[r2SCAN+rVV10] cubic IrSeI (F-43m, cubic): total magnetic moment = 0.00 μB/formula unit
[DFT-r2SCAN] orthorhombic MnAuCa4O6 (Cmcm, orthorhombic) (remark: another spin order may be lower): magnetic moment per formula unit = 4.00 μB
[r2SCAN+rVV10] orthorhombic sodium germanate (Cmc21, orthorhombic): total magnetic moment per formula unit = 0.00 μB
[DFT-r2SCAN] NaCrTiO4 (P21/m): magnetic moment = 0.00 μB per formula unit
[DFT-r2SCAN] tetragonal MoMn2Ge (I4/mmm, tetragonal): total magnetization = 0.00 μB per formula unit
[DFT-HSE06] ScTiCo2 (P4/mmm) (remark: doubtful): net magnetic moment = 1.06 μB/formula unit
[DFT-r2SCAN] cubic IrCr3N (Pm-3m, cubic): net moment per formula unit = 1.69 μB
[r2SCAN+rVV10] TlI5 (P-1): total spin moment per formula unit = 0.00 μB